DFT results

r²SCAN gives LiLaPH in P4/nmm, No. 129 a heat of formation of -1.1 eV atom⁻¹. HSE06 gives Laves phase CsBi2 in Fd-3m a heat of formation of -0.3 eV atom⁻¹. r²SCAN predicts that Pd5Pt2Au in C2/m has a heat of formation of 0.0 eV atom⁻¹. r²SCAN predicts that the Mn-Ga compound MnGa2 in P4/mmm, No. 123 (non-spin-polarized) has a heat of formation of 0.2 eV atom⁻¹. r²SCAN predicts that the Sc-Nb-Ru compound Sc5NbRu6 in Immm, No. 71 has a heat of formation of -0.6 eV atom⁻¹. rVV10 predicts that Bi4Si3O12 in I-43d has a heat of formation of -2.1 eV atom⁻¹. r²SCAN predicts that ytterbium zirconium fluoride (YbZr2F11) in Ibam, No. 72 has a heat of formation of -4.1 eV atom⁻¹. r2SCAN+rVV10 predicts that Ti2SbTe in P-6m2, No. 187 has a heat of formation of -0.7 eV atom⁻¹. r2SCAN+rVV10 predicts that AuIn31Te16Se32 in Cm, No. 8 has a heat of formation of -0.5 eV atom⁻¹. LDA predicts that yttrium aluminum iodide (YAlI4) in C2/m, No. 12 has a heat of formation of -1.4 eV atom⁻¹. r2SCAN+U predicts that huntite-type NdFe3(BO3)4 has a heat of formation of -2.5 eV atom⁻¹. r2SCAN+rVV10 predicts that AmICl in Pnma, No. 62 has a heat of formation of -2.2 eV atom⁻¹. PBEsol gives Sc2Zr2Se3S3 in Pm, No. 6 a heat of formation of -1.7 eV atom⁻¹. r²SCAN gives the Sc-Co-Ni-Al compound ScCoNiAl in F-43m, No. 216 a heat of formation of -0.5 eV atom⁻¹. r2SCAN+rVV10 gives Hf3S2SeTe3 in R3, No. 146 a heat of formation of -1.4 eV atom⁻¹. r²SCAN gives MnAs2 in Pnnm a heat of formation of -0.3 eV atom⁻¹.